First-principles data

Compound & Space group & System & Functional & Result \\
\hline
SrCu2Ga2 & I4/mmm & - & DFT-r2SCAN & energy above the ground-state hull 87 meV per atom; cohesive energy 3.33 eV/atom; D(E$_F$) 0.44 per eV per atom; band-structure Sommerfeld coefficient γ$_{band}$ 5.20 mJ/(mol K²); calculated density 6.25 g/cm3 \\
rhombohedral bismuth indate (BiInO$_3$) & R3c & - & DFT-r2SCAN & 50 K vibrational entropy 14.0 J/(mol K); 100 K vibrational entropy 40.0 J/(mol K); 200 K vibrational entropy 88.5 J/(mol K); 298 K vibrational entropy 127.0 J/(mol K); 600 K vibrational entropy 206.0 J/(mol K); 1000 K vibrational entropy 268.0 J/(mol K) \\
monoclinic Ba$_4$SrBi$_3$O$_{12}$ (barium strontium bismuth oxide) & C2/m & - & DFT-r2SCAN & energy above the ground-state hull 0.0 meV per atom; cohesive energy 4.69 eV/atom; D(E$_F$) 0.06 per eV per atom; band-structure Sommerfeld coefficient γ$_{band}$ 2.8 mJ/(mol K²); calculated density 7.32 g/cm3; formation energy with SOC -2.081 eV/atom \\
rhombohedral CaAg$_2$Ga intermetallic & R$\bar{3}$m & - & DFT-r2SCAN & energy above the ground-state hull 102 meV per atom; cohesive energy 2.91 eV/atom; D(E$_F$) 0.37 per eV per atom; band-structure Sommerfeld coefficient γ$_{band}$ 3.48 mJ/(mol K²); calculated density 6.20 g/cm3 \\
tetragonal Ni$_5$Pt$_4$Cu$_4$ intermetallic & I4/m & - & DFT-r2SCAN & energy above the ground-state hull 35 meV per atom; cohesive energy 4.83 eV/atom; D(E$_F$) 0.88 per eV per atom; band-structure Sommerfeld coefficient γ$_{band}$ 27.0 mJ/(mol K²); calculated density 13.64 g/cm3; formation energy with SOC -0.088 eV/atom \\
tetragonal CoSn$_4$ intermetallic & P4/nbm & (100)-oriented surface, 12.4-Å-thick slab & PBEsol+DMFT & γ$_{el}$ 7.590 mJ/(mol K²) \\
hexagonal TaTiPtAl$_3$ intermetallic & P$\bar{6}$m2 & - & PBEsol+DMFT & γ$_{el}$ 12.018 mJ/(mol K²) \\
hexagonal Mg$_7$Cu intermetallic & P$\bar{6}$m2 & - & DFT-r2SCAN & energy above the ground-state hull 73 meV per atom; cohesive energy 1.95 eV/atom; D(E$_F$) 0.32 per eV per atom; band-structure Sommerfeld coefficient γ$_{band}$ 6.08 mJ/(mol K²); calculated density 2.37 g/cm3 \\
hexagonal Hf$_6$CuP$_2$ (hafnium copper phosphide) & P$\bar{6}$2m & - & DFT-r2SCAN & energy above the ground-state hull 63 meV per atom; cohesive energy 6.15 eV/atom; D(E$_F$) 0.66 per eV per atom; band-structure Sommerfeld coefficient γ$_{band}$ 13.95 mJ/(mol K²); calculated density 12.17 g/cm3; formation energy with SOC -0.727 eV/atom \\
rhombohedral In$_3$(BF$_4$)$_2$ & R$\bar{3}$m & - & DFT-r2SCAN & energy above the ground-state hull 61 meV per atom; cohesive energy 4.50 eV/atom; D(E$_F$) 0.15 per eV per atom; band-structure Sommerfeld coefficient γ$_{band}$ 4.7 mJ/(mol K²); calculated density 3.83 g/cm3 \\
monoclinic Cu$_2$SeCl$_2$ & C2/c & - & DFT-r2SCAN & energy above the ground-state hull 34 meV per atom; cohesive energy 3.08 eV/atom; D(E$_F$) 0.51 per eV per atom; band-structure Sommerfeld coefficient γ$_{band}$ 6.00 mJ/(mol K²); calculated density 4.75 g/cm3 \\
Na4MgGe2Se6 & C2 & - & DFT-r2SCAN & constant-volume heat capacity at 50 K 121 J/(mol K); constant-volume heat capacity at 100 K 226 J/(mol K); constant-volume heat capacity at 200 K 291 J/(mol K); constant-volume heat capacity at 298 K 308 J/(mol K); constant-volume heat capacity at 600 K 320 J/(mol K); constant-volume heat capacity at 1000 K 322 J/(mol K) \\
cubic nickel digermanide (NiGe$_2$) & Fm$\bar{3}$m & - & DFT-r2SCAN & energy above the ground-state hull 63 meV per atom; cohesive energy 4.25 eV/atom; D(E$_F$) 0.34 per eV per atom; band-structure Sommerfeld coefficient γ$_{band}$ 2.40 mJ/(mol K²); calculated density 7.39 g/cm3 \\
orthorhombic Ta$_2$Ni$_3$S$_8$ (tantalum nickel sulfide) & Pbam & - & DFT-r2SCAN & 50 K vibrational entropy 23 J/(mol K); 100 K vibrational entropy 83 J/(mol K); 200 K vibrational entropy 213 J/(mol K); 298 K vibrational entropy 318 J/(mol K); 600 K vibrational entropy 529 J/(mol K); 1000 K vibrational entropy 690 J/(mol K) \\
BiPtAlO6 & P-31c & - & DFT-r2SCAN & 50 K vibrational entropy 8.1 J/(mol K); 100 K vibrational entropy 34.2 J/(mol K); 200 K vibrational entropy 95.4 J/(mol K); 298 K vibrational entropy 153.0 J/(mol K); 600 K vibrational entropy 284.4 J/(mol K); 1000 K vibrational entropy 392.4 J/(mol K) \\
tetragonal Mg$_2$TiFeRh$_4$ intermetallic & P4/mmm & - & DFT-r2SCAN & energy above the ground-state hull 14 meV per atom; cohesive energy 4.93 eV/atom; D(E$_F$) 0.20 per eV per atom; band-structure Sommerfeld coefficient γ$_{band}$ 3.84 mJ/(mol K²); calculated density 8.26 g/cm3 \\